First-principles data

| formula | symmetry | functional | result |
|---|---|---|---|
| Ti5Co6Ga | Immm | DFT-r2SCAN | elastic constant C$_{44}$ 105 GPa; elastic constant C$_{55}$ 88.3 GPa; elastic constant C$_{66}$ 105 GPa |
| C$_{10}$H$_8$BrNO$_2$ | #2 | r2SCAN+rVV10 | elastic constant C$_{44}$ 4.1 GPa; elastic constant C$_{55}$ 10.7 GPa; elastic constant C$_{66}$ 5.4 GPa; elastic constant C$_{14}$ -0.3 GPa; elastic constant C$_{15}$ -1.0 GPa; elastic constant C$_{16}$ -0.1 GPa |